DFT results

| Formula | Symmetry | Functional | Result |
|---|---|---|---|
| L10 NiPt | P4/mmm | MACE-MPA-0 (machine-learned potential) | unit cell volume 26.79 Å³; number of atoms in the cell 2 |
| monoclinic Ag3(AsO4)2 | P2_1/c | DFT (r2SCAN) | unit cell volume (26 atoms) 352.6 Å³ |
| NiFe | Pm-3m | DFT-PBEsol | unit cell volume 22.13 Å³; number of formula units Z 1 |
| hexagonal AcRhP | P6_3/mmc | r²SCAN+rVV10 | unit cell volume (6 atoms) 131.5 Å³ |
| monoclinic Cs3Co2W2Cl13 | Cm | r²SCAN+U+rVV10 | unit cell volume (40 atoms) 1083 Å³ |
| hexagonal EuRu2Ge | P6_3/mmc | PBE+U | unit cell volume 440.9 Å³; number of formula units Z 6 |
| Ti2Mn2Pd2AlGe | P-4m2 | PET-OMat-S (machine-learned potential) | unit cell volume (Z = 1) 110.7 Å³ |
| orthorhombic Ca5IrGe2 | Fmmm | DFT (r2SCAN) | unit cell volume (64 atoms) 1698 Å³ |
| monoclinic Rb2YScS4 | P2/m | SevenNet-0 (machine-learned potential) | unit cell volume 211.1 Å³; number of formula units Z 1 |
| Sr2SnH8 | C2/m | MACE-MPA-0 (machine-learned potential) | unit cell volume (22 atoms) 326.9 Å³ |
| tetragonal GeSi3C4 | P-4m2 | DFT (r2SCAN) | unit cell volume 85.68 Å³; number of formula units Z 1 |
| tetragonal Y2Si5 | I4_1/amd | DFT (r2SCAN) | unit cell volume (28 atoms) 544.9 Å³ |
| orthorhombic Pb4SnS3TeSe | Imm2 | DFT-PBEsol | unit cell volume 548.4 Å³; number of formula units Z 2 |
| NaCl-type ZnS | - | DFT (LDA) | unit cell volume 122.5 Å³; number of formula units Z 4; volume per atom 15.31 Å³ |
| orthorhombic Ra2CdAs2 | Ibam | r²SCAN+rVV10 | unit cell volume 690.2 Å³; number of atoms in the cell 20 |
| tetragonal In2AlP3 | I-4m2 | DFT-PBEsol | unit cell volume 282.6 Å³; number of atoms in the cell 12 |
| SrV2P4O14 | P-1 | DFT-PBEsol | unit cell volume 256.5 Å³; number of atoms in the cell 21 |
| hexagonal Ca2PdCuP2 | P-6m2 | SCAN | unit cell volume 114.3 Å³; number of formula units Z 1 |
| orthorhombic ScCuO3 | Pbcm | MACE-MPA-0 (machine-learned potential) | unit cell volume (Z = 4) 222.7 Å³ |
| Nb2VW | Fm-3m | DFT (r2SCAN) | unit cell volume 261.3 Å³; number of atoms in the cell 16; volume per atom 16.33 Å³ |
| cubic LiMgPdPb | F-43m | hybrid DFT (HSE06) | unit cell volume 286.8 Å³; number of atoms in the cell 16 |
| Mg5Hg | P2/m | PET-OMat-S (machine-learned potential) | unit cell volume (12 atoms) 267.0 Å³; volume per atom 22.25 Å³ |
| monoclinic Bi3GaSe6 | Pm | r²SCAN+rVV10 | unit cell volume (40 atoms) 1157 Å³; volume per atom 28.92 Å³ |
| rhombohedral GaAl3O6 | R3 | DFT-PBEsol | unit cell volume (hexagonal axes) 265.3 Å³; number of formula units Z 3 |